Calculations on TiRhPtCu (Pmmm, #47) (under 1.5 GPa) with DFT-PBEsol yield an electronic DOS in a window of about ±0.2 eV centered on the Fermi energy of 0.210 states/eV per atom and a mean Fermi velocity ⟨v_F⟩ of 4.048 10⁵ m/s.

With r²SCAN+rVV10 with HSE06 band edges, we obtain for a bilayer with SnSe2 on top of InSe a conduction-band edge of SnSe2 above that of InSe of -0.952 eV.

With DFT-r2SCAN, we obtain for PbHgS2 (P4/mmm, #123) a calculated density of 8.250 g/cc, an average nearest-neighbor distance of 2.866 Å, a unit-cell edge length a of 4.071 Å, a length of lattice vector c of 5.732 Å and a mean distance between the mercury site and the 6 closest atoms of 2.874 Å.

With r²SCAN+rVV10, we obtain for Sb0.08P0.13S0.79 glass (remark: a learned potential made the glass; its conductivities tend to be high) a Cahill-Pohl lower limit to the thermal conductivity at 300 K of 0.32 W/m-K, a high-temperature minimum thermal conductivity (Cahill model) of 0.32 W/m-K, a longitudinal sound velocity of 2.60 km/s and a transverse sound velocity v_t of 1.34 km/s.

With r²SCAN+U, we obtain for K4Cu6O5 (P-62c, #190) (temperature: 300) a lattice thermal conductivity along the c axis at 300 K (BTE, r2SCAN+U) of 0.81 W/m-K.

With r²SCAN+rVV10, we obtain for Tl2MnSb2Se6 (C2/m, #12) a Mn magnetic moment of 3.87 μ_B.

Calculations on Pd7Sn4Pb4 (Pm, #6) with DFT-r2SCAN yield a mean separation ⟨d⟩ between tin and its 5 closest neighbors of 2.773 Å and a mean separation ⟨d⟩ between lead and its 5 closest neighbors of 2.865 Å.

With HSE06 with spin–orbit coupling, we obtain for n-type conduction in Ba3MgGe2 (Ibam, #72) a thermoelectric power at 600 K and a carrier density of 1e+18 cm⁻³ of -355 μV K⁻¹, a thermoelectric power at 600 K and a carrier density of 1e+19 cm⁻³ of -289 μV K⁻¹, a thermoelectric power at 600 K and a carrier density of 1e+20 cm⁻³ of -147 μV K⁻¹ and a thermoelectric power at 600 K and a carrier density of 1e+21 cm⁻³ of -90 μV K⁻¹.

With r²SCAN+D4, we obtain for BaSrGa4O8 (P-31m, #162) a volume per atom of 14.4 Å³ per atom.

With DFT-r2SCAN, we obtain for NbFe8Al3 (P3m1, #156) a net magnetic moment μ of 1.40 μ_B/atom.

With BEEF-vdW, we obtain for Cs4Cu3Ag (Pmm2, #25) (ε_biax = +2% in the (001) plane) a lowest ω_opt(Γ) (< 0 if imaginary) of 19.51 cm^-1.

Calculations on Sn3S4Se2 (C2/m, #12) with rVV10 yield a lowest ω_opt(Γ) (< 0 if imaginary) of 43.67 cm^-1.